r2SCAN+rVV10 with HSE06 band edges predicts that F at the Se position (FSe) in magnesium cadmium zinc selenide (MgCd$_{2}$ZnSe$_{4}$) (#82) has a FWHM at 300 K of the luminescence from hole capture by a centre of charge -1 of 0.40 eV.

r2SCAN+rVV10 gives Ca3 Mg1 Se3 Te1 (#123) a density ρ of 4.07 g/cc, an energy relative to competing phases of 40 meV per atom and a cohesion energy of 4.36 eV per atom.

r2SCAN+rVV10 gives silicon-boron-hydrogen glass (73 at.% Si, 11 at.% B and 16 at.% H, 2.262 g/cm3) (remark: a learned potential made the glass) a harmonic specific heat at 500 K of 0.962 J g⁻¹ K⁻¹ and a harmonic specific heat at 600 K of 0.999 J g⁻¹ K⁻¹.

r2SCAN and r2SCAN+rVV10 gives Ga1 S1 Se1 (#1) an electronic dielectric constant of 6.93, a lattice contribution to the permittivity ε$_{latt}$ of 3.50, an index of refraction (n) of 2.63, an optical birefringence of 0.620, a sub-bandgap reflectance of 0.202 and an electronic polarizability volume of 11.1 Å³ per formula unit.

r2SCAN+D3 gives klockmannite CuSe (P63/mmc) an E$_{f}$ of -0.15 eV per atom. In the lab, it shows a formation enthalpy of -39.5 kJ/mol (α, 298.15 K, direct synthesis calorimetry).

r²SCAN predicts that strontium tin sulfide (Sr$_{3}$SnS$_{4}$) (#47) has a mean atomic volume of 27.0 Å³ per atom.

r²SCAN gives calcium manganese oxide (CaMn$_{2}$O$_{4}$) (#57) a shear modulus of 78 GPa and an elastic modulus of 193 GPa.

r²SCAN gives MgRhSn$_{3}$ intermetallic (#12) a lightness in the CIE L*a*b* color space of 81, a CIE a* of 1, a b* of 0.00 and a chroma in the CIE L*a*b* colour space of 1.

r2SCAN+U gives B4 Mn3 O12 Y1 (#146) (at 300 K) a 50% thermal conductivity accumulation frequency of 78 1/cm and a 90% thermal conductivity accumulation frequency of 233 1/cm.

r²SCAN gives Ca$_{3}$Au$_{2}$Al$_{4}$ intermetallic (#12) an Au 5d orbital occupancy per atom of 9.6, a normalized first moment of the occupied Au 5d projected density of states about E$_{F}$ of -5.25 eV, an Al 3p orbital occupancy per atom of 2.7 and a normalized first moment of the occupied Al 3p projected density of states about E$_{F}$ of -2.25 eV.

MACE-MPA-0 (machine-learned potential) gives Pb5Sn2Te7 (Immm) (Immm order with 43% unlike pairs) a mean atomic volume of 34.7 Å³ per atom.

r2SCAN+rVV10 predicts that C23H24Cl2CoN5O2P (P1) has an effective electron mass at 8° to the a direction of 10 m_e and an electron effective mass at 18° from the normal to the ac plane of 28 m_e.